Simulation summary

HSE06 with spin-orbit coupling where it matters, averaged at 300 K, over all directions predicts that Ag2AlBSe4 (I-4) has a HSE06 mean hole effective mass mh* of 0.83 mₑ.